First-principles data

We ran r2SCAN with spin–orbit coupling on Y6PdBr10 in P-1 and found that its valence-band spin-splitting energy is 0.00 meV, its valence-band spin-splitting coefficient α is 0.00 eV Å, its conduction-band spin splitting is 0.00 meV and its SOC-induced spin-splitting parameter α (conduction band) is 0.00 eV Å.